Computed values

| crystal | space group | method | remark | result |
|---|---|---|---|---|
| rhombohedral MoS₂ | - | PET-MAD-S 1.6+D3(BJ) (machine-learned potential) | - | volume of the conventional unit cell (hexagonal axes) 160.4 Å³; number of atoms in the cell 9 |
| AsCsHK | P3m1 | B1WC | - | volume of the conventional unit cell (Z = 1) 127.9 Å³; volume per atom 31.99 Å³ |
| B₂BaF₂O₃ | P31m | r2SCAN | - | volume of the conventional unit cell (Z = 1) 87.04 Å³ |
| Ni₂PtRh₅ | Cm | PET-OMat-S (machine-learned potential) | - | volume of the conventional unit cell 217.0 Å³; number of atoms in the cell 16; volume per atom 13.57 Å³ |
| OSiTi₂ | R3m | LDA+U | - | volume of the conventional unit cell (hexagonal axes, 12 atoms) 147.6 Å³ |
| BaCoTe2O8 | C2/m | PBEsol | - | volume of the conventional unit cell 382.9 Å³; number of atoms in the cell 24 |
| Hg₂S₃SeTe₂ | Cm | r2SCAN+D3(BJ) | - | volume of the conventional unit cell 408.6 Å³; number of formula units Z 2 |
| Cu₅Mn₄Ni | P3m1 | MACE-MPA-0 (machine-learned potential) | not the ground state | volume of the conventional unit cell (Z = 1) 119.3 Å³; volume per atom 11.93 Å³ |
| AlN₂Sb | Cm | PET-OMAD-S (machine-learned potential) | - | volume of the conventional unit cell (Z = 6) 360.1 Å³; volume per atom 15.00 Å³ |
| Mg₅SSeTe₃ | R3m | r2SCAN | - | volume of the conventional unit cell (hexagonal axes) 892.1 Å³; number of formula units Z 3 |
| Hg₅MgSe₂Te₄ | P3m1 | PET-OMat-S (machine-learned potential) | - | volume of the conventional unit cell (Z = 1) 413.7 Å³ |
| SnReF8 | P4/mmm | r2SCAN | - | volume of the conventional unit cell (Z = 1) 126.7 Å³ |